Computed values

Task: estimate the r²SCAN+DMFT at 600 K, paramagnetic result for tetragonal nickel(II) niobate (NiNb2O6) (P42/mnm, no. 136).
Answer: largest instantaneous local moment along one axis by DMFT 1.89 μB, paramagnet's largest lasting local moment along one axis by DMFT 1.85 μB and gap of the paramagnet by DMFT 3.11 eV
Experiment gives NiNb2O6 (columbite-type orthorhombic, Pbcn) a band gap of 2.2 eV.

Q: What does PBEsol+DMFT at 600 K, paramagnetic give for Mg11Mn2O13 (Immm)?
A: The largest instantaneous local moment along one axis by DMFT is 4.85 μB, the paramagnet's largest lasting local moment along one axis by DMFT is 4.83 μB and the gap of the paramagnet by DMFT is 4.12 eV.